We ran HSE06 with spin–orbit coupling on electron transport in WMo2S6 in P3m1 and found that its thermopower S with 1e+18 carriers/cm³ at 600 K is -659 μV/K, its thermopower S with 1e+19 carriers/cm³ at 600 K is -462 μV/K, its thermopower S with 1e+20 carriers/cm³ at 600 K is -269 μV/K and its thermopower S with 1e+21 carriers/cm³ at 600 K is -112 μV/K. When electron transport in Zn7P10 in Fdd2 is calculated with HSE06 with spin–orbit coupling, the thermopower S with 1e+18 carriers/cm³ at 600 K is -598 μV/K, the thermopower S with 1e+19 carriers/cm³ at 600 K is -401 μV/K and the thermopower S with 1e+20 carriers/cm³ at 600 K is -214 μV/K. We ran r²SCAN with spin–orbit coupling on electron transport in LiCa2SiN3 in P2_1/c and found that its thermopower S with 1e+18 carriers/cm³ at 600 K is -703 μV/K, its thermopower S with 1e+19 carriers/cm³ at 600 K is -504 μV/K, its thermopower S with 1e+20 carriers/cm³ at 600 K is -307 μV/K and its thermopower S with 1e+21 carriers/cm³ at 600 K is -118 μV/K. We ran r²SCAN with spin–orbit coupling on electron transport in NaBaBi in P-62m (remark: The undoped crystal's own electrons and holes change the coefficient by 10 μV/K or more up to 10¹⁸ per cm³ at 900 K, and the second set's often at heavier doping and lower temperature too. Those values hang on the gap, and on giving electrons and holes the same relaxation time. r2SCAN usually makes a gap too narrow. HSE06 gives these bands a gap of 0.47 eV) and found that its thermopower S with 1e+18 carriers/cm³ at 600 K is -362 μV/K, its thermopower S with 1e+19 carriers/cm³ at 600 K is -207 μV/K and its thermopower S with 1e+20 carriers/cm³ at 600 K is -123 μV/K. We ran HSE06 with spin–orbit coupling on electron transport in Cu4HfTe4 in I-42m and found that its thermopower S with 1e+18 carriers/cm³ at 600 K is -660 μV/K, its thermopower S with 1e+19 carriers/cm³ at 600 K is -462 μV/K, its thermopower S with 1e+20 carriers/cm³ at 600 K is -267 μV/K and its thermopower S with 1e+21 carriers/cm³ at 600 K is -99 μV/K. We ran r²SCAN with spin–orbit coupling on electrons in HgTiO3 in R-3c and found that its thermopower S with 1e+18 carriers/cm³ at 600 K is -502 μV/K, its thermopower S with 1e+19 carriers/cm³ at 600 K is -306 μV/K, its thermopower S with 1e+20 carriers/cm³ at 600 K is -135 μV/K and its thermopower S with 1e+21 carriers/cm³ at 600 K is -96 μV/K. We ran HSE06 with spin–orbit coupling on electrons in Y2ScIn3Te6 in C2/m and found that its thermopower S with 1e+18 carriers/cm³ at 600 K is 7 μV/K, its thermopower S with 1e+19 carriers/cm³ at 600 K is -23 μV/K, its thermopower S with 1e+20 carriers/cm³ at 600 K is -178 μV/K and its thermopower S with 1e+21 carriers/cm³ at 600 K is -93 μV/K. When holes in CaO2 in C2/c is calculated with r²SCAN with spin–orbit coupling, the thermopower S with 1e+18 carriers/cm³ at 600 K is 826 μV/K, the thermopower S with 1e+19 carriers/cm³ at 600 K is 628 μV/K, the thermopower S with 1e+20 carriers/cm³ at 600 K is 430 μV/K and the thermopower S with 1e+21 carriers/cm³ at 600 K is 235 μV/K. When electron transport in SrNb2O4 in Pbcm is calculated with HSE06 with spin–orbit coupling, the thermopower S with 1e+18 carriers/cm³ at 600 K is -693 μV/K, the thermopower S with 1e+19 carriers/cm³ at 600 K is -495 μV/K, the thermopower S with 1e+20 carriers/cm³ at 600 K is -297 μV/K and the thermopower S with 1e+21 carriers/cm³ at 600 K is -104 μV/K. When electrons in TlPbI3 in Cmcm is calculated with HSE06 with spin–orbit coupling, the thermopower S with 1e+18 carriers/cm³ at 600 K is -451 μV/K, the thermopower S with 1e+19 carriers/cm³ at 600 K is -258 μV/K, the thermopower S with 1e+20 carriers/cm³ at 600 K is -103 μV/K and the thermopower S with 1e+21 carriers/cm³ at 600 K is -71 μV/K. We ran HSE06 with spin–orbit coupling on holes in RuC4O4 in Ibam and found that its thermopower S with 1e+18 carriers/cm³ at 600 K is 729 μV/K, its thermopower S with 1e+19 carriers/cm³ at 600 K is 531 μV/K, its thermopower S with 1e+20 carriers/cm³ at 600 K is 332 μV/K and its thermopower S with 1e+21 carriers/cm³ at 600 K is 133 μV/K. When free holes in LuBi2O4I in P4/mmm is calculated with HSE06 with spin–orbit coupling, the thermopower S with 1e+18 carriers/cm³ at 600 K is 671 μV/K, the thermopower S with 1e+19 carriers/cm³ at 600 K is 473 μV/K, the thermopower S with 1e+20 carriers/cm³ at 600 K is 275 μV/K and the thermopower S with 1e+21 carriers/cm³ at 600 K is 97 μV/K.